Simulation summary

RbCuMnS2 (I-4m2) / r²SCAN / cell volume V: 214.4 Å³ / number of atoms in the cell: 10
Y-Au-Pd compound Y3Au2Pd3 (P-62m, No. 189) / PBEsol / cell volume V: 163.3 Å³ / number of formula units Z: 1
platinum osmium oxide PtOsO4 (Cmmm, No. 65) / PBEsol / volume of the conventional unit cell (12 atoms): 129.1 Å³
FeAsSe (Pmn21) / r²SCAN / volume of the unit cell (Z = 2): 97.50 Å³ / volume per atom: 16.25 Å³